Simulation summary

compound; space group; system; theory; remark; result
Cu₃Sc₃GeSi₂; P6̄2m; -; r²SCAN; -; cell volume per atom 16 Å³ per atom
Na3AlF6; P21/c; -; r²SCAN; -; "B/G 1.81; longitudinal elastic wave velocity (vl) 5.79 km/s; shear sound velocity 3.26 km/s; average sound speed v_avg 3.63 km/s; Debye temperature 478 K; theoretical minimum κL 1.3 W/(m K)"
Ti3RhN; Cmcm; -; r²SCAN; -; "L* 78; colour parameter a* 0.00; b* value 7; C* (CIELAB color) 7"
AgNa₃O₂; Ibam; oxygen monovacancy (V_O); DD-RSH-CAM; further charges may be stable; "transition level ε(2+/+) measured from the VBM 0.54 eV; transition level ε(2+/+) measured down from the CBM 3.04 eV; transition level ε(+/0) measured from the VBM 1.71 eV; transition level ε(+/0) measured down from the CBM 1.87 eV"
CuAg₈F₆; P1̄; -; r²SCAN; -; "maximum ρλ over the transport axes 77.2 ×10⁻¹⁶ Ω m²; current spin polarization 9 %"
CuAu-ordered InGaP2; P-4m2; P on In's site, in the growth that favours it most; r2SCAN with HSE06 band edges; -; defect formation energy at mid-gap 1.73 eV
TiBi₃Ag₃S₈; R3̄m; hole carriers; r2SCAN + SOC; The undoped crystal's own electrons and holes change the coefficient by 10 μV/K or more up to 10¹⁸ per cm³ at 600 K and up to 10¹⁹ at 900 K, and the second set's often at heavier doping and lower temperature too. Those values hang on the gap, and on giving electrons and holes the same relaxation time. r2SCAN usually makes a gap too narrow. HSE06 gives these bands a gap of 0.89 eV; "peak τ-scaled power factor σS²/τ at 300 K 11 ×10¹⁰ W/(m K² s); peak τ-scaled power factor σS²/τ at 600 K 29 ×10¹⁰ W/(m K² s); peak τ-scaled power factor σS²/τ at 900 K 49 ×10¹⁰ W/(m K² s)"
PaMnPbO₆; C2; -; r²SCAN; -; "electron effective mass at 5° from the normal to the ab plane 0.96 m0; me* along b 2.0 m0; conduction-band effective mass at 5° from the a axis 2.3 m0"